Task: estimate the PBE+D3 result for CuBi [P6_3/mmc, no. 194].
Answer: cell volume V 85.88 Å³, number of atoms in the cell 4 and volume per atom 21.47 Å³

Q: What does r²SCAN+rVV10 give for Mg2Cu3Zn [P6_3/mmc, no. 194]?
A: The conventional cell volume (Z = 2) is 170.9 Å³.

Q: What does DFT (r2SCAN) give for Nb4CP2 [P-62m]?
A: The unit cell volume (Z = 3) is 305.3 Å³.

Q: What does DFT (PBEsol) give for Ca2AuZn3 [R-3m, no. 166]?
A: The volume of the unit cell (hexagonal axes) is 346.7 Å³ and the number of formula units Z is 3.

Task: estimate the rVV10 result for C10H8 [P2_1/c, no. 14].
Answer: unit-cell volume 332.1 Å³ and number of formula units Z 2

Task: estimate the r²SCAN+rVV10 result for Zn2Ni3Si [R-3m, no. 166].
Answer: cell volume (hexagonal axes, 18 atoms) 213.1 Å³

Task: estimate the r²SCAN+rVV10 result for Cr2GeTe3 [P6_3/mmc, no. 194].
Answer: cell volume V 289.2 Å³ and number of atoms in the cell 12

Q: What does DFT (PBEsol) give for Hf2TiNiSi8 [Pm, no. 6]?
A: The conventional cell volume is 178.6 Å³ and the number of atoms in the cell is 12.